DFT results

Within DFT (r2SCAN), Y3CrB7 (Cmcm) is found to have a field gradient Vzz (Cr) of 1.62 ×10²¹ V/m², a field gradient's asymmetry (Cr) of 0.26, a quadrupole coupling size (Cr) of 5.89 MHz and a highest NQR line (Cr) of 2.98 MHz.
Within r2SCAN+rVV10, CuC5NH3I4 (P-1) is found to have a field gradient Vzz (Cu) of -5.10 ×10²¹ V/m², a field gradient's asymmetry (Cu) of 0.47, a quadrupole coupling size (Cu) of 27.1 MHz, a highest NQR line (Cu) of 14.1 MHz, a field gradient Vzz (N) of -6.58 ×10²¹ V/m² and a field gradient's asymmetry (N) of 0.21.
CsPHS3 (Cm) was studied in r2SCAN+rVV10, where its field gradient Vzz (H) equals 1.09 ×10²¹ V/m², its field gradient's asymmetry (H) equals 0.17, its quadrupole coupling size (H) equals 0.075 MHz and its highest NQR line (H) equals 0.060 MHz.
Within r2SCAN+rVV10, C11H8BrHgI2N3O (C2/m) is found to have a field gradient Vzz (O) of -15.5 ×10²¹ V/m², a quadrupole coupling size (O) of 9.57 MHz, a highest NQR line (O) of 2.87 MHz, a field gradient Vzz (Br) of 73.8 ×10²¹ V/m² and a field gradient's asymmetry (Br) of 0.03.
Within DFT (r2SCAN), Ag2Zn(SCN)4 (C2/c) is found to have a field gradient Vzz (Ag) of -3.80 ×10²¹ V/m², a field gradient's asymmetry (Ag) of 0.95, a field gradient Vzz (Zn) of 3.18 ×10²¹ V/m², a field gradient's asymmetry (Zn) of 0.17, a quadrupole coupling size (Zn) of 9.37 MHz and a highest NQR line (Zn) of 2.79 MHz.
Within DFT (r2SCAN), Pd2Pt8Ga (C2/m) is found to have a field gradient Vzz (Pd) of 1.55 ×10²¹ V/m², a field gradient's asymmetry (Pd) of 0.26, a quadrupole coupling size (Pd) of 24.7 MHz, a highest NQR line (Pd) of 7.32 MHz, a field gradient Vzz (Ga) of -2.21 ×10²¹ V/m² and a field gradient's asymmetry (Ga) of 0.32.
Sc2Fe3Sn (P6_3/mmc) was studied in DFT (r2SCAN), where its field gradient Vzz (Sc) equals -0.75 ×10²¹ V/m², its field gradient's asymmetry (Sc) equals 0.00, its quadrupole coupling size (Sc) equals 3.99 MHz, its highest NQR line (Sc) equals 0.856 MHz, its field gradient Vzz (Fe) equals -5.82 ×10²¹ V/m² and its field gradient's asymmetry (Fe) equals 0.03.
Cu2TeS (P-4m2) was studied in DFT (r2SCAN), where its field gradient Vzz (S) equals 2.78 ×10²¹ V/m², its field gradient's asymmetry (S) equals 0.00, its quadrupole coupling size (S) equals 4.66 MHz and its highest NQR line (S) equals 2.33 MHz.
NiPt3Ge (Pnma) was studied in DFT (r2SCAN), where its field gradient Vzz (Ni) equals 6.43 ×10²¹ V/m², its field gradient's asymmetry (Ni) equals 0.45, its quadrupole coupling size (Ni) equals 25.2 MHz, its highest NQR line (Ni) equals 13.0 MHz, its field gradient Vzz (Ge) equals 7.56 ×10²¹ V/m² and its field gradient's asymmetry (Ge) equals 0.10.
Within r2SCAN+U, CoIrAsO6 (P-31c) is found to have a field gradient Vzz (Co) of 9.32 ×10²¹ V/m², a field gradient's asymmetry (Co) of 0.00, a quadrupole coupling size (Co) of 94.7 MHz, a highest NQR line (Co) of 20.3 MHz, a field gradient Vzz (As) of 2.73 ×10²¹ V/m² and a field gradient's asymmetry (As) of 0.00.
Within r2SCAN+rVV10, C2H8BrN (C2/c) is found to have a field gradient Vzz (N) of 2.34 ×10²¹ V/m², a field gradient's asymmetry (N) of 0.95, a quadrupole coupling size (N) of 1.16 MHz, a highest NQR line (N) of 1.14 MHz, a field gradient Vzz (Br) of -4.54 ×10²¹ V/m² and a field gradient's asymmetry (Br) of 0.24.
Within DFT (r2SCAN), NiAs-type nickel(II) telluride (P6_3/mmc) is found to have a field gradient Vzz (Ni) of -1.69 ×10²¹ V/m², a field gradient's asymmetry (Ni) of 0.00, a quadrupole coupling size (Ni) of 6.64 MHz, a highest NQR line (Ni) of 3.32 MHz, a field gradient Vzz (Te) of 1.44 ×10²¹ V/m² and a field gradient's asymmetry (Te) of 0.00.
Within r2SCAN+rVV10, Nb3SCl7 (P3m1) is found to have a field gradient Vzz (Nb) of -9.80 ×10²¹ V/m², a field gradient's asymmetry (Nb) of 0.04, a quadrupole coupling size (Nb) of 75.8 MHz, a highest NQR line (Nb) of 12.6 MHz, a field gradient Vzz (S) of -1.90 ×10²¹ V/m² and a field gradient's asymmetry (S) of 0.00.
In2SnTe4 (P-42m) was studied in r2SCAN+rVV10, where its field gradient Vzz (In) equals 3.46 ×10²¹ V/m², its field gradient's asymmetry (In) equals 0.72, its quadrupole coupling size (In) equals 64.7 MHz, its highest NQR line (In) equals 10.3 MHz, its field gradient Vzz (Sn) equals -2.67 ×10²¹ V/m² and its field gradient's asymmetry (Sn) equals 0.00.
BaMnMo2O8 (R-3) was studied in r2SCAN+U, where its field gradient Vzz (Ba) equals -2.70 ×10²¹ V/m², its field gradient's asymmetry (Ba) equals 0.00, its quadrupole coupling size (Ba) equals 15.4 MHz, its highest NQR line (Ba) equals 7.70 MHz, its field gradient Vzz (Mn) equals -0.182 ×10²¹ V/m² and its field gradient's asymmetry (Mn) equals 0.01.
CsTiSeS2 (P-1) was studied in r2SCAN+rVV10, where its field gradient Vzz (Cs) equals 4.74 ×10²¹ V/m², its field gradient's asymmetry (Cs) equals 0.64, its quadrupole coupling size (Cs) equals 0.393 MHz, its highest NQR line (Cs) equals 0.081 MHz, its field gradient Vzz (Ti) equals -2.28 ×10²¹ V/m² and its field gradient's asymmetry (Ti) equals 0.87.